Q: What does rev-vdW-DF2 give for hexagonal MoReS₄ in P6̄m2?
A: The cell volume V is 105.9 Å³ and the number of atoms in the cell is 6.

Task: estimate the PBEsol result for monoclinic FrRbSe₂S₂ in C2/m.
Answer: unit cell volume (12 atoms) 376.4 Å³

Task: estimate the optPBE-vdW result for TaNbAs2 in Pc.
Answer: unit cell volume 143.4 Å³, number of formula units Z 2 and volume per atom 17.93 Å³

Q: What does r²SCAN give for monoclinic K₂TiO₂S in C2/c?
A: The conventional cell volume (Z = 4) is 460.1 Å³.

Q: What does PBE give for rhombohedral ordered Hg₀.₅Zn₀.₅S in R3m?
A: The volume of the conventional unit cell (hexagonal axes) is 280.3 Å³, the number of atoms in the cell is 12 and the volume per atom is 23.36 Å³.

Q: What does r²SCAN give for tetragonal Y₅Cu₄Ag in P4/mmm?
A: The cell volume V (10 atoms) is 213.8 Å³.

Q: What does r²SCAN+U give for tetragonal Ti₂VO₆ in P4₂/mnm?
A: The cell volume V (18 atoms) is 184.3 Å³.

Q: What does r²SCAN give for tetragonal Fe₈Cu in I4/mmm?
A: The unit cell volume is 211.9 Å³, the number of atoms in the cell is 18 and the volume per atom is 11.77 Å³.